Calculated properties

Zr4FePd (P4/mmm, no. 123)
functional: rev-vdW-DF2
remark: another spin order may be lower
magnetic moment per formula unit: 0.64 μB

BaPtPbF (P4/nmm, no. 129)
functional: r2SCAN
magnetic moment per formula unit: 0.00 μB

MnPt5 (Cmmm, no. 65)
functional: HSEsol
magnetic moment per formula unit: 5.78 μB

Be4Ge3O10 (Pmn2_1, no. 31)
functional: r2SCAN
magnetic moment per formula unit: 0.00 μB

V4WC4 (P2_1/c, no. 14)
functional: r2SCAN
magnetic moment per formula unit: 0.00 μB

La2YbRhO6 (P2_1/c, no. 14)
functional: r2SCAN
magnetic moment per formula unit: 1.0 μB

LaSc2Mg (P4mm)
functional: r2SCAN
magnetic moment per formula unit: 1.53 μB

RbAgCuCl3 (P2_1, no. 4)
functional: HSE06
magnetic moment per formula unit: 0.00 μB

Y2BeSi2 (P4/mbm, no. 127)
functional: r2SCAN
magnetic moment per formula unit: 0.00 μB

PmCd4Zn2 (I4/mmm)
functional: r2SCAN
remark: 4f moments left out
magnetic moment per formula unit: 0.00 μB

TaTi2Co6 (C222, no. 21)
functional: PBEsol
remark: another spin order may be lower
magnetic moment per formula unit: 3.06 μB

RhV4S8 (P-1, no. 2)
functional: r2SCAN
magnetic moment per formula unit: 0.00 μB

Ba3ZnRuIrO9 (P-3m1, no. 164)
functional: r²SCAN+rVV10
magnetic moment per formula unit: 0.00 μB

SiS (Cmc2_1, no. 36)
functional: rev-vdW-DF2
magnetic moment per formula unit: 0.00 μB

NdMnWO6 (P21)
functional: r²SCAN+U
remark: 4f moments left out
magnetic moment per formula unit: 0.00 μB

Rb3(BF4)(BH4)2 (Imm2, no. 44)
functional: r²SCAN+D3
magnetic moment per formula unit: 0.00 μB